DFT results

formula	symmetry	case	theory	result	measured
PdPt2Sb2	R-3m	+2% uniaxial strain parallel to [1-100]	PET-OMat-S (machine-learned potential)	min. optical phonon freq. at Γ (imag. as negative) 53.68 cm⁻¹	-
β-TeO3	-	(11-20) biaxial strain, ε∥ = -4.5%, ε⊥ = 0	DFT (PBEsol)	min. optical phonon freq. at Γ (imag. as negative) 199.9 cm⁻¹; relative permittivity εr (electronic contribution, averaged over directions) 5.063; isotropically averaged refractive index n(λ → ∞) 2.250	-
HgZn3S3Te	R3m	-	PET-MAD-S 1.6+D3(BJ) (machine-learned potential)	min. optical phonon freq. at Γ (imag. as negative) 16.29 cm⁻¹	-
Cd3In	Pm-3m	-	HSE06 hybrid DFT	min. optical phonon freq. at Γ (imag. as negative) 60.43 cm⁻¹	-
hexagonal La2O3	-	-	DFT (PBEsol)	min. optical phonon freq. at Γ (imag. as negative) 103.9 cm⁻¹; relative permittivity εr (electronic contribution, averaged over directions) 4.873; isotropically averaged refractive index n(λ → ∞) 2.207; refractive index difference ne − no -0.016	electronic permittivity 4 (from refractive index squared), refractive index 1.89 (at 2000 nm)
L12 Pt3Al	-	(001) plane strained biaxially by -1.2%	MEAM (force field)	min. optical phonon freq. at Γ (imag. as negative) 126.1 cm⁻¹	-
MgYZn2Hg	I-4m2	-	MACE-MPA-0 (machine-learned potential)	min. optical phonon freq. at Γ (imag. as negative) 66.98 cm⁻¹	-
Li2RaGeSe4	I-42m	-	DFT (PBEsol)	min. optical phonon freq. at Γ (imag. as negative) 52.26 cm⁻¹; relative permittivity εr (electronic contribution, averaged over directions) 5.886; isotropically averaged refractive index n(λ → ∞) 2.426	-
α-MgH2	P42/mnm	under 1.5 GPa	PET-OMAD-S (machine-learned potential)	min. optical phonon freq. at Γ (imag. as negative) 127.6 cm⁻¹	-
NaLiGaSbS4	P2/m	-	PET-OMAD-S (machine-learned potential)	min. optical phonon freq. at Γ (imag. as negative) 73.62 cm⁻¹	-
LiVF6	C2/m	+1.2% uniaxial strain along [001]	r2SCAN+D3(BJ)	min. optical phonon freq. at Γ (imag. as negative) -41.39 cm⁻¹; relative permittivity εr (electronic contribution, averaged over directions) 2.463; isotropically averaged refractive index n(λ → ∞) 1.569	-
CaCuF6	R-3	+0.8% biaxial strain in the (0001) plane	r2SCAN meta-GGA	min. optical phonon freq. at Γ (imag. as negative) -368.9 cm⁻¹	-
Cd4Zn2SeS3Te2	C2	-	HSE06 hybrid DFT	min. optical phonon freq. at Γ (imag. as negative) 39.89 cm⁻¹	-
HgAl4As4S	R3m	constrained to the HgGa4As4S lattice	MACE-MPA-0 (machine-learned potential)	min. optical phonon freq. at Γ (imag. as negative) 23.04 cm⁻¹	-
C10H6O6	C2/c	at 1.5 GPa	PET-OMAD-S+D3(BJ) (machine-learned potential)	min. optical phonon freq. at Γ (imag. as negative) 67.71 cm⁻¹	-
ScAlN2	P4/nmm	-	DFT (PBEsol)	min. optical phonon freq. at Γ (imag. as negative) 169.2 cm⁻¹	-